Calculated properties

At the PBEsol level, Zr2MoRh in P4/mmm shows a unit cell volume of 70.31 Å³ and a number of formula units Z of 1.
According to PET-MAD-S 1.6 (machine-learned potential), In₂GaB₂AlAs₆ in No. 8 has a volume of the conventional unit cell of 504.5 Å³, a number of atoms in the cell of 24 and a volume per atom of 21.02 Å³.
At the EAM (force field) level, FePtNi2 in P-6m2 shows a cell volume (4 atoms) of 47.34 Å³.
According to SevenNet-l3i5 (machine-learned potential), PtAu5 in Cmmm has a volume of the conventional unit cell of 211.7 Å³, a number of atoms in the cell of 12 and a volume per atom of 17.64 Å³.
At the r²SCAN level, BaAl₂HfO₆ in No. 121 shows a volume of the unit cell of 213.5 Å³ and a number of atoms in the cell of 20.
According to r²SCAN, TlCdF3 in Pm-3m has a unit cell volume (Z = 1) of 85.70 Å³.
According to PET-MAD-S 1.6 (machine-learned potential), PbPdS2 in Imma has a cell volume V (16 atoms) of 360.6 Å³.
At the PBEsol level, NbPd₆Zn in No. 123 shows a cell volume V of 116.8 Å³, a number of atoms in the cell of 8 and a volume per atom of 14.60 Å³.